Computed values

crystal, space group, theory, remark, bulk-to-shear modulus ratio, longitudinal wave speed cL [km s⁻¹], shear wave velocity [km s⁻¹], mean sound velocity vm [km s⁻¹], characteristic Debye temperature Θ [K], minimum lattice thermal conductivity κ_min [W m-1 K-1]
BaAg2SiS4, I222, r²SCAN, -, 2.43, 3.90, 2.01, 2.25, 235, 0.54
KZnAs, P63/mmc, r2SCAN+rVV10, -, 1.37, 4.41, 2.68, 2.96, 299, 0.62
Mn3Cr3O8, C2/m, r2SCAN+U, -, 3.01, 7.29, 3.50, 3.93, 529, 1.6
Fe3Se4, C2/m, r²SCAN, "metallic, and in good metals electrons carry most of the heat", 1.82, 2.95, 1.66, 1.85, 201, 0.46
K6OSe2, P-3m1, r2SCAN+rVV10, -, 1.61, 3.90, 2.27, 2.52, 247, 0.51
Zn3(AsO4)2, P21/c, r²SCAN, -, 2.72, 4.91, 2.44, 2.74, 344, 0.97
Mg3Au, P-3c1, r²SCAN, "metallic, and in good metals electrons carry most of the heat", 1.89, 4.41, 2.46, 2.74, 301, 0.71
Co4CuGa5, P4/mmm, r²SCAN, "metallic, and in good metals electrons carry most of the heat", 2.25, 5.46, 2.88, 3.22, 420, 1.2
InTa2S4, Imm2, r²SCAN, "metallic, and in good metals electrons carry most of the heat", 1.82, 3.81, 2.15, 2.39, 253, 0.57
Ti5In, Cmmm, r²SCAN, "metallic, and in good metals electrons carry most of the heat", 2.12, 5.69, 3.06, 3.42, 388, 0.96
MnFe4, I4/m, r²SCAN, "metallic, and in good metals electrons carry most of the heat", 2.30, 5.58, 2.93, 3.27, 421, 1.2
Nb2IrB2, Immm, r²SCAN, "metallic, and in good metals electrons carry most of the heat", 1.78, 6.83, 3.87, 4.30, 558, 1.5
Sc3AgAl3Sn2, P-62m, r²SCAN, "metallic, and in good metals electrons carry most of the heat", 2.04, 5.23, 2.85, 3.18, 348, 0.82
BaSiF6, R-3m, r²SCAN, -, 2.17, 4.76, 2.54, 2.84, 359, 0.99
PtGe2, P-1, r²SCAN, "metallic, and in good metals electrons carry most of the heat", 2.42, 4.05, 2.09, 2.34, 266, 0.67
CaCoF5, C2/c, r2SCAN+U, -, 2.49, 6.11, 3.13, 3.50, 430, 1.2
SrCa2(TeO3)3, P21, r²SCAN, -, 1.60, 3.51, 2.05, 2.27, 260, 0.62
Sr2Au6GaSi, R-3m, r²SCAN, "metallic, and in good metals electrons carry most of the heat", 3.90, 3.24, 1.42, 1.60, 168, 0.42
TiVCP, P63mc, r²SCAN, "metallic, and in good metals electrons carry most of the heat", 1.38, 9.18, 5.57, 6.16, 807, 2.2
In2Ge2O7, Fd-3m, r²SCAN, -, 2.34, 7.16, 3.74, 4.18, 568, 1.7
MnCrVS4, Cm, r²SCAN, -, 1.56, 5.94, 3.49, 3.87, 448, 1.1
YBiRu2O7, Imma, r²SCAN, -, 2.15, 6.35, 3.41, 3.80, 492, 1.4
Ca4Al2(CO3)(OH)12·5H2O, P1, r2SCAN+rVV10, -, 2.13, 5.78, 3.11, 3.47, 507, 1.6
ordered BaSe0.75S0.25, R-3m, r2SCAN+rVV10, -, 1.73, 3.93, 2.24, 2.49, 226, 0.44